Simulation summary

[r²SCAN+rVV10] Mg5CdPt4Au2 (I4/mmm): unit cell volume = 388.6 Å³, number of atoms in the cell = 24
[EAM (force field)] L11 PtCo (remark: not the ground state): unit-cell volume (hexagonal axes) = 77.45 Å³, number of atoms in the cell = 6
[r2SCAN meta-GGA] Cs2WOBr5 (I4mm): volume of the conventional unit cell (Z = 2) = 615.9 Å³
[MACE-MPA-0 (machine-learned potential)] intermetallic MoCo5 (Cmmm): unit cell volume = 136.6 Å³, number of formula units Z = 2
[Stillinger-Weber (force field)] Cd2SeTe (P3m1): cell volume V = 245.8 Å³, number of atoms in the cell = 8
[optPBE-vdW] AgHg2GaTe4 (I-42m): cell volume V (Z = 2) = 555.0 Å³
[MACE-MPA-0 (machine-learned potential)] intermetallic Co2Ag3Cu3 (Amm2): cell volume V (Z = 2) = 225.5 Å³, volume per atom = 14.09 Å³
[r2SCAN meta-GGA] TmPtCuSi2 (P4/nmm): unit cell volume = 161.7 Å³, number of atoms in the cell = 10, volume per atom = 16.17 Å³
[r2SCAN meta-GGA] cadmium mercury sulfide (Cd5HgS6) (P3m1): conventional cell volume = 307.1 Å³, number of formula units Z = 1, volume per atom = 25.59 Å³
[r2SCAN meta-GGA] Pt2GaB2 (R-3): unit cell volume (hexagonal axes) = 1135 Å³, number of formula units Z = 18
[r²SCAN+rVV10] TiTaSi2 (P4/mmm): unit cell volume = 66.45 Å³, number of formula units Z = 1, volume per atom = 16.61 Å³
[MACE-MPA-0 (machine-learned potential)] aluminum hafnium tantalum carbide (Al4HfTaC5) (R3m): cell volume (hexagonal axes) = 384.0 Å³, number of atoms in the cell = 33, volume per atom = 11.64 Å³
[r²SCAN+rVV10] K3HCl2 (P-3m1): unit cell volume = 167.1 Å³, number of formula units Z = 1
[PBE+rVV10L] NbWTa2Ge8 (Pmmm): unit-cell volume = 194.1 Å³, number of atoms in the cell = 12, volume per atom = 16.18 Å³
[PET-OMat-S (machine-learned potential)] Ru3NiGeSi3 (Pm): volume of the conventional unit cell = 109.3 Å³, number of formula units Z = 1
[r2SCAN meta-GGA] lanthanum indium oxide (La4In2O9) (C2/m): unit cell volume = 463.5 Å³, number of formula units Z = 2
[DFT (PBEsol)] thoreaulite (SnTa2O6): volume of the conventional unit cell (Z = 4) = 464.2 Å³
[PBE+U] intermetallic Ba3Gd2Al5Sn (P-6m2): cell volume V (Z = 1) = 324.3 Å³, volume per atom = 29.48 Å³
[r2SCAN meta-GGA] AuCuBr6 (R-3): volume of the conventional unit cell (hexagonal axes) = 646.2 Å³, number of formula units Z = 3, volume per atom = 26.93 Å³
[r2SCAN meta-GGA] tantalum oxide phosphate (Cc): volume of the unit cell = 355.9 Å³, number of formula units Z = 4, volume per atom = 12.71 Å³
[DFT-LDA] tantalum tungsten sulfide (TaWS8) (P422): unit cell volume (10 atoms) = 176.0 Å³
[rVV10] TiVS2Se2 (P-3m1): unit cell volume (Z = 1) = 120.6 Å³
[DFT (PBEsol)] Ti2NbVSi4 (Pmmm): unit-cell volume = 112.9 Å³, number of formula units Z = 1
[r2SCAN meta-GGA] HgCdIn6Ge6Sb2O28 (R-3m): conventional cell volume (hexagonal axes) = 1453 Å³, number of formula units Z = 3